Computed values

Calculations on the (210) surface of SrGaAs in Pnma with r2SCAN yield a r²SCAN adsorption energy E_ads of molecularly adsorbed NH3 of -0.80 eV.